Calculated properties

Compound  Symmetry  Method  Cell volume [Å³]  Number of formula units Z
LaGaAl3  I4mm, tetragonal  LDA  196.8  2